{"compound": "Nb2WMoSe8", "space_group": "Pmm2, no. 25", "method": "rev-vdW-DF2", "cell volume [Å³]": 255.0, "number of atoms in the cell": 12}
{"compound": "FeVF6", "space_group": "Fm-3m, no. 225", "method": "r2SCAN meta-GGA", "remark": "not the ground state", "cell volume (32 atoms) [Å³]": 458.9, "volume per atom [Å³]": 14.34}